{"compound": "HfZrSnN", "space_group": "P-6m2", "method": "MACE-MPA-0 (machine-learned potential)", "volume of the conventional unit cell (8 atoms) [Å³]": 136.7, "volume per atom [Å³]": 17.08}
{"compound": "W5B21", "space_group": "P63/m", "method": "RPBE", "volume of the conventional unit cell (Z = 2) [Å³]": 452.9}
{"compound": "Ba3SeTe2", "space_group": "Immm", "method": "PET-MAD-S 1.6 (machine-learned potential)", "cell volume V [Å³]": 493.7, "number of formula units Z": 2}
{"compound": "Sc2O3", "space_group": "C2/m", "method": "r2SCAN", "unit cell volume (Z = 4) [Å³]": 242.6}
{"compound": "Rh2LiO4", "space_group": "P2/m", "method": "r2SCAN", "cell volume (7 atoms) [Å³]": 76.02}
{"compound": "CoBaF4", "space_group": "I-42m", "method": "r2SCAN", "conventional cell volume (Z = 2) [Å³]": 211.6}
{"compound": "NiAs-type PbPt", "method": "PBE", "conventional cell volume (Z = 2) [Å³]": 92.47}
{"compound": "Sr3Ag2Mg2P4", "space_group": "P-3m1", "method": "HSE06", "volume of the unit cell (11 atoms) [Å³]": 257.1}
{"compound": "Pt3PdGe2Si2", "space_group": "Pm", "method": "PBEsol", "volume of the conventional unit cell [Å³]": 123.6, "number of formula units Z": 1}
{"compound": "beta-yttrium pyrosilicate", "method": "PET-OMat-S (machine-learned potential)", "cell volume [Å³]": 293.2, "number of atoms in the cell": 22, "volume per atom [Å³]": 13.33}
{"compound": "W12In11CuO48", "space_group": "P1", "method": "HSE06", "conventional cell volume (Z = 1) [Å³]": 859.0}
{"compound": "GaInTeS2", "space_group": "Cmc21", "method": "rVV10", "cell volume V (20 atoms) [Å³]": 528.1}
{"compound": "PbGeTi2O6", "space_group": "P4/mmm", "method": "SevenNet-l3i5 (machine-learned potential)", "conventional cell volume (Z = 1) [Å³]": 121.3}
{"compound": "Zr2YN3", "space_group": "P-3m1", "method": "PET-OMat-S (machine-learned potential)", "unit cell volume (6 atoms) [Å³]": 77.02}
{"compound": "La8As4SbP3", "space_group": "I4/mmm", "method": "r2SCAN", "volume of the conventional unit cell (32 atoms) [Å³]": 950.7}
{"compound": "cubic perovskite lead metastannate", "method": "PBE+U", "unit cell volume (Z = 1) [Å³]": 70.10}
{"compound": "AgPt8", "space_group": "I4/mmm", "method": "r2SCAN", "cell volume [Å³]": 281.7, "number of atoms in the cell": 18}
{"compound": "AlCaGe", "space_group": "P-6m2", "method": "PBEsol", "conventional cell volume (Z = 1) [Å³]": 66.68, "volume per atom [Å³]": 22.23}
{"compound": "GaNi6As", "space_group": "P4/mmm", "method": "r2SCAN", "unit cell volume (Z = 1) [Å³]": 88.64, "volume per atom [Å³]": 11.08}
{"compound": "BiZnP", "space_group": "I212121", "method": "r2SCAN+SOC", "unit cell volume (Z = 4) [Å³]": 285.8, "volume per atom [Å³]": 23.81}
{"compound": "Pd5Ni", "space_group": "P-62m", "method": "MS-PBEl", "unit-cell volume (Z = 1) [Å³]": 85.74, "volume per atom [Å³]": 14.29}
{"compound": "carbon", "space_group": "Fd-3m", "method": "PET-OMat-S (machine-learned potential)", "conventional cell volume (8 atoms) [Å³]": 45.64}
{"compound": "In3Sc2Ca", "space_group": "P2/m", "method": "PET-OMAD-S (machine-learned potential)", "unit-cell volume (6 atoms) [Å³]": 141.0, "volume per atom [Å³]": 23.50}
{"compound": "Zn2MgSrHF7", "space_group": "Amm2", "method": "PBEsol", "unit cell volume (Z = 2) [Å³]": 306.4}
{"compound": "Sc2In2GaN5", "space_group": "Cm", "method": "PET-OMat-S+D3(BJ) (machine-learned potential)", "conventional cell volume [Å³]": 230.4, "number of atoms in the cell": 20}
{"compound": "Co3TiHf2As3", "space_group": "P3m1", "method": "r2SCAN", "volume of the unit cell (9 atoms) [Å³]": 139.3}
{"compound": "USc3Li4S8", "space_group": "R-3m", "method": "r2SCAN", "unit cell volume (hexagonal axes) [Å³]": 901.4, "number of atoms in the cell": 48, "volume per atom [Å³]": 18.78}
{"compound": "AuPd2Cs2", "space_group": "R-3m", "method": "r2SCAN+rVV10", "unit cell volume (hexagonal axes, 15 atoms) [Å³]": 599.4, "volume per atom [Å³]": 39.96}
{"compound": "Ti5ZrS8", "space_group": "Cmmm", "method": "PBEsol", "conventional cell volume [Å³]": 461.1, "number of formula units Z": 2, "volume per atom [Å³]": 16.47}
{"compound": "ordered Zr0.5Ti0.5", "space_group": "Pmma", "method": "r2SCAN", "unit cell volume [Å³]": 81.52, "number of atoms in the cell": 4}
{"compound": "Pd2USi2", "space_group": "I4/mmm", "method": "HSE06", "unit cell volume [Å³]": 172.6, "number of atoms in the cell": 10}
{"compound": "MnTiSb", "space_group": "P4/nmm", "method": "SevenNet-l3i5 (machine-learned potential)", "unit cell volume [Å³]": 109.2, "number of formula units Z": 2, "volume per atom [Å³]": 18.21}